Computed values

yttrium aluminum sulfide (Y3AlS6) (space group Cmc21); r2SCAN; calculated least direct gap slope with log volume 1.20 eV; hydrostatic bulk modulus 69.4 GPa